First-principles data

rhombohedral Rb6OBr4 (R-3c, no. 167), evaluated at temperature T = 300 K | r2SCAN+rVV10 | lattice thermal conductivity: 0.40 W/(m K) | isotopically pure lattice thermal conductivity: 0.40 W/(m K) | lattice thermal conductivity in 100 nm grains: 0.37 W/(m K) | lattice thermal diffusivity: 0.35 mm²/s | isochoric heat capacity: 1.13 MJ/(m³ K) | heat capacity weighted anharmonic linewidth percent of frequency: 5.4
tetragonal Nb3Ir2Pd (P4/mmm, no. 123) | DFT (r2SCAN) | interband ε2 (0.5 eV): 70 | interband ε2 (0.75 eV): 38 | interband ε2 (1 eV): 28 | interband ε2 (1.25 eV): 28 | interband ε2 (1.5 eV): 31 | interband ε2 (2 eV): 25
Sc3Si (P42/n) | DFT (r2SCAN) | field gradient Vzz (Si): -0.86 ×10²¹ V/m² | field gradient's asymmetry (Si): 0.63
Y(CH3ON)2(HCO2)3 (C2) | r2SCAN with spin–orbit coupling | valence spin splitting: 0.00 meV | conduction spin splitting: 1 meV
Sr4Al5Si6 (Cmc21) | DFT (r2SCAN) | calculated band gap: 0.00 eV
rhombohedral Ni2Bi3 (R-3c, no. 167) | DFT (r2SCAN) | volume: 22.2 Å³/atom
tetragonal SiO2 (I-42d, no. 122), P_Si center, in the growth limit that most favours this defect | r2SCAN with HSE06 band edges (remark: further charges may be stable) | formation energy with Fermi level at valence band top (charge +1): -3.59 eV | formation energy with Fermi level at valence band top (charge 0): 2.77 eV | formation energy with Fermi level at valence band top (charge -1): 8.99 eV
triclinic FrMn2O4 (P-1, no. 2) | r2SCAN+U | electron density of states mass: 3.4 m_e | effective density of conduction states at 300 K: 1.6e+20 per cm³ | distance to the next conduction band of its spin: 1.18 eV | hole mass: 2.5 m_e | hole density of states mass: 3.6 m_e | effective density of valence states at 300 K: 1.7e+20 per cm³